Calculated properties

| Compound | Symmetry | Case | Method | Height of the HSE06 conduction band edge above the water reduction level at pH 7 [eV] | VBM offset below the O₂/H₂O redox level at pH 7 (HSE06) [eV] | HSE06 limiting driving force for water splitting at pH 7 on the most stable surface [eV] |
|---|---|---|---|---|---|---|
| hexagonal GaTe | P63/mmc | (0001) surface | band alignment (HSE06, as a correction to r2SCAN+rVV10) | 0.01 | -0.66 | -0.66 |